| formula | symmetry | theory | remark | d_max from Y to its first coordination shell [Å] |
|---|---|---|---|---|
| YCrO3 | Pnma | DFT (r2SCAN) | not the ground state | 2.656 |